Calculated properties

Calculations on Ca3Be4Zn2As6 [P-3m1] with r²SCAN+rVV10 yield a unit cell volume (15 atoms) of 278.7 Å³.